Computed values

Task: estimate the r2SCAN+SOC result for AgGa₄AlSe₈ in P4̄2m, no. 111.
Answer: volume of the conventional unit cell 350.7 Å³, number of formula units Z 1 and volume per atom 25.05 Å³

Q: What does DFT (r2SCAN) give for Pt4Cu3Al in I4/mmm?
A: The volume of the conventional unit cell (16 atoms) is 217.8 Å³.

Q: What does LAK give for NaB₁₅ in Imma, no. 74?
A: The volume of the conventional unit cell is 509.4 Å³ and the number of formula units Z is 4.

Q: What does PBEsol+U give for BaPbTiSnO₆ in Pmmm, no. 47?
A: The volume of the conventional unit cell is 131.7 Å³ and the number of atoms in the cell is 10.

Q: What does PET-OMAD-S (machine-learned potential) give for In₂AlN₃ in P3̄m1, no. 164?
A: The volume of the conventional unit cell (Z = 1) is 66.74 Å³ and the volume per atom is 11.12 Å³.

Q: What does DFT (PBEsol) give for Cd₂AuZn₃ in R3̄m, no. 166?
A: The volume of the conventional unit cell (hexagonal axes) is 300.9 Å³ and the number of formula units Z is 3.

Q: What does r2SCAN+rVV10 give for TiSn₂₃Ge₈Te₃₂ in Cm, no. 8?
A: The volume of the conventional unit cell is 3954 Å³ and the number of atoms in the cell is 128.

Q: What does DFT (r2SCAN) give for La₈Hf₁₅FeIr₁₆ in P4̄m2, no. 115?
A: The volume of the conventional unit cell is 887.2 Å³, the number of formula units Z is 1 and the volume per atom is 22.18 Å³.

Task: estimate the DFT (r2SCAN) result for PbCaZnS3 in Cmcm.
Answer: volume of the conventional unit cell 562.4 Å³ and number of atoms in the cell 24

Task: estimate the r2SCAN+U result for CaMnSiO4(OH) in P212121.
Answer: volume of the conventional unit cell (Z = 4) 369.4 Å³

Task: estimate the PET-MAD-S 1.6+D3(BJ) (machine-learned potential) result for GaClBrI in P2₁/m, no. 11.
Answer: volume of the conventional unit cell 280.6 Å³ and number of atoms in the cell 8

Task: estimate the SG4 result for YCoIn2 in Cmcm.
Answer: volume of the conventional unit cell 319.6 Å³, number of formula units Z 4 and volume per atom 19.98 Å³

Q: What does DFT (r2SCAN) give for Ba₄PoTe₃ in Pm3̄m, no. 221?
A: The volume of the conventional unit cell (Z = 1) is 357.6 Å³.

Task: estimate the DFT (LDA) result for LaLuAl2O6 in P4/mmm.
Answer: volume of the conventional unit cell 99.50 Å³ and number of atoms in the cell 10

Q: What does DFT (PBEsol) give for α-quartz GeO₂ in P3₁21, no. 152?
A: The volume of the conventional unit cell (Z = 3) is 122.6 Å³.

Task: estimate the DFT (r2SCAN) result for La₃Pd₆Al₂ in Im3̄m, no. 229.
Answer: volume of the conventional unit cell 906.0 Å³ and number of atoms in the cell 44

Task: estimate the hybrid DFT (HSE06) result for CsKNb₂O₆ in R3m, no. 160.
Answer: volume of the conventional unit cell (hexagonal axes, 30 atoms) 422.6 Å³

Q: What does optPBE-vdW give for TaO in P4/nmm, no. 129?
A: The volume of the conventional unit cell (4 atoms) is 47.07 Å³ and the volume per atom is 11.77 Å³.

Q: What does DFT (r2SCAN) give for domeykite (Cu₃As)?
A: The volume of the conventional unit cell is 876.8 Å³, the number of atoms in the cell is 64 and the volume per atom is 13.70 Å³.

Task: estimate the r2SCAN+rVV10 result for CsHfOF₃ in Pmmm, no. 47.
Answer: volume of the conventional unit cell 110.6 Å³ and number of atoms in the cell 6

Task: estimate the DFT (PBEsol) result for YNiCu in P6̄m2, no. 187.
Answer: volume of the conventional unit cell 51.38 Å³ and number of atoms in the cell 3

Task: estimate the mBEEF result for K₄BaSnSe₂Te₂ in Pm, no. 6.
Answer: volume of the conventional unit cell 448.6 Å³ and number of formula units Z 1

Q: What does DFT (r2SCAN) give for cubic spinel CdIn₂O₄?
A: The volume of the conventional unit cell (Z = 8) is 778.4 Å³.

Task: estimate the DFT (r2SCAN) result for Dy₃Y₂Se₇ in C2/m, no. 12.
Answer: volume of the conventional unit cell (Z = 2) 620.6 Å³

Task: estimate the PBE+U result for NiZrF₆ in Fm3̄m, no. 225.
Answer: volume of the conventional unit cell 524.2 Å³, number of atoms in the cell 32 and volume per atom 16.38 Å³

Q: What does r2SCAN+rVV10 give for C₉H₁₃CuN₄S₄ in P1̄, no. 2?
A: The volume of the conventional unit cell (Z = 2) is 670.8 Å³.

Task: estimate the DFT (PBE) result for YPdGa₂ in Cmcm, no. 63.
Answer: volume of the conventional unit cell 299.8 Å³ and number of atoms in the cell 16

Task: estimate the DFT (r2SCAN) result for Sr₂AuAl₃ in Fmmm, no. 69.
Answer: volume of the conventional unit cell 1282 Å³ and number of formula units Z 8

Task: estimate the DFT (r2SCAN) result for NbNiB₂ in Pnma, no. 62.
Answer: volume of the conventional unit cell 153.0 Å³ and number of formula units Z 4

Task: estimate the DFT (r2SCAN) result for Sr7S2Br10 in Pm.
Answer: volume of the conventional unit cell (Z = 1) 582.7 Å³

Task: estimate the DFT (PBEsol) result for Pt₅PdZn₄ in P4/mmm, no. 123.
Answer: volume of the conventional unit cell (Z = 1) 141.3 Å³

Task: estimate the r2SCAN+rVV10 result for BiSeCl in Pnma.
Answer: volume of the conventional unit cell 318.8 Å³, number of formula units Z 4 and volume per atom 26.57 Å³